Cs4Th3O8 (C2/m, monoclinic)
functional: DFT (r2SCAN)
cell volume V: 702.3 Å³
number of formula units Z: 2

TiNi2Al9 (P-1, triclinic)
functional: DFT (LDA)
cell volume V (Z = 1): 167.5 Å³

Mn3FeV2F12 (P2)
functional: r2SCAN+U
cell volume V: 223.9 Å³
number of formula units Z: 1

Hf2CdC (R-3m, rhombohedral)
functional: DFT-PBEsol
cell volume V (hexagonal axes): 204.2 Å³
number of formula units Z: 3

Au2Cu3NiGa2 (Amm2, orthorhombic)
functional: HSE12+SOC
cell volume V: 222.1 Å³
number of formula units Z: 2

RhVS4 (P-1, triclinic)
functional: r2SCAN+rVV10
cell volume V: 605.5 Å³
number of formula units Z: 6

Ge4Se3S (Pm, monoclinic)
functional: rev-vdW-DF2
cell volume V: 182.7 Å³
number of formula units Z: 1
volume per atom: 22.84 Å³

Zr3SiO8 (C2/m, monoclinic)
functional: rigid-ion Morse (force field)
cell volume V: 279.0 Å³
number of atoms in the cell: 24

Rh2Ni2MgIn3 (Fmmm)
functional: MACE-MPA-0 (machine-learned potential)
cell volume V (32 atoms): 511.8 Å³

Mg2PtAg (Pmmm)
functional: DFT (r2SCAN)
cell volume V (Z = 1): 66.93 Å³

NdCoSi (I41md, tetragonal)
functional: r2SCAN+rVV10
cell volume V (Z = 4): 233.0 Å³

InBPAs (P3m1)
functional: PET-OMat-S (machine-learned potential)
cell volume V (Z = 1): 79.21 Å³
volume per atom: 19.80 Å³

iridarsenite (IrAs2)
functional: r2SCAN0
cell volume V: 206.0 Å³
number of formula units Z: 4

V3Al (P63/mmc)
functional: DFT (r2SCAN)
cell volume V: 111.2 Å³
number of atoms in the cell: 8

SrLaCd2Si2 (Pmma, orthorhombic)
functional: DFT-PBEsol
cell volume V: 296.9 Å³
number of formula units Z: 2

Li2CdSiS4 (I-42m, tetragonal)
functional: HSEsol
cell volume V (16 atoms): 320.5 Å³

Sc3Hf2NbIr6 (Cmmm, orthorhombic)
functional: MACE-MPA-0 (machine-learned potential)
cell volume V (Z = 2): 406.7 Å³

Na2H6PtO6 (P-3, trigonal)
functional: rVV10
cell volume V (Z = 1): 135.5 Å³
volume per atom: 9.033 Å³

Ba2Al3Ag (R-3m, rhombohedral)
functional: SevenNet-l3i5 (machine-learned potential)
cell volume V (hexagonal axes): 483.8 Å³
number of formula units Z: 3
volume per atom: 26.88 Å³

LiBiS2 (R-3m, rhombohedral)
functional: DFT-PBE
cell volume V (hexagonal axes, Z = 3): 262.7 Å³

CuBiSe2 (R-3m, rhombohedral)
functional: revPBE+D3(BJ)
cell volume V (hexagonal axes, Z = 3): 256.1 Å³

UHfC2 (R-3m, rhombohedral)
functional: DFT (r2SCAN)
cell volume V (hexagonal axes, 12 atoms): 167.4 Å³

C22H14N2 (P21/c)
functional: DFT (LDA)
cell volume V: 645.6 Å³
number of atoms in the cell: 76
volume per atom: 8.495 Å³

CsS3 (P-1, triclinic)
functional: DFT (r2SCAN)
cell volume V (Z = 4): 509.1 Å³